Simulation summary

r2SCANh predicts that KAlS2 (I-42d) has a net magnetic moment of 0.00 μB per formula unit.
MS2 gives D022 TaPd3 (I4/mmm) a total magnetic moment per formula unit of 0.00 μB.